Calculated properties

DFT (LDA) run on cadmium fluoride (CdF2) (P4_2/mnm) finished: unit cell volume = 86.65 Å³, number of atoms in the cell = 6
DFT (PBEsol) run on Cd5Mg3S6Se4Zn2 (P1) finished: unit cell volume = 482.8 Å³, number of formula units Z = 1, volume per atom = 24.14 Å³
PET-MAD-S 1.6 (machine-learned potential) run on AsIn2N (P3m1) finished: volume of the conventional unit cell = 85.72 Å³, number of atoms in the cell = 4
DFT (r2SCAN) run on lanthanum platinum silicide (LaPt2Si) (Amm2) finished: conventional cell volume = 320.3 Å³, number of formula units Z = 4, volume per atom = 20.02 Å³
PET-OMat-S (machine-learned potential) run on HfPtCuIn intermetallic (F-43m) finished: cell volume = 276.4 Å³, number of atoms in the cell = 16, volume per atom = 17.27 Å³
DFT (r2SCAN) run on hexagonal La2O2S finished: unit cell volume = 99.01 Å³, number of formula units Z = 1
r²SCAN+rVV10 run on bismuth selenide (Bi8Se3) (R-3m) finished: cell volume V (hexagonal axes, 33 atoms) = 1068 Å³
DFT (r2SCAN) run on gallium tin oxide (Ga4SnO8) (C2/m) finished: unit cell volume (Z = 2) = 300.3 Å³